First-principles data

Compound  Symmetry  Case  Functional  Result
Y2PdZn16  R3m  -  r2SCAN  net magnetic moment μ 0.00 Bohr magnetons per atom
BaAl(BO3)F2  P-62c  n-type conduction  r2SCAN with spin–orbit coupling  thermopower S with 1e+18 carriers/cm³ at 900 K -537 μV K⁻¹; thermopower S with 1e+19 carriers/cm³ at 900 K -341 μV K⁻¹; thermopower S with 1e+20 carriers/cm³ at 900 K -160 μV K⁻¹
C9H11BrN2O4  P21  -  r2SCAN+rVV10  electron effective mass along b 4.3 m₀; electron effective mass along a 5.6 m₀
B2CS  I-42d  -  SevenNet-0 (machine-learned potential)  E_form -0.08 eV atom⁻¹